r2SCAN+rVV10 predicts that K3Sc3Te2Se4 [P-3m1] has a net magnetization of 0.00 μB/atom.
DFT-r2SCAN predicts that MnNiPt6 [P4/mmm] has a theoretical density of 18.2 g/cm^3.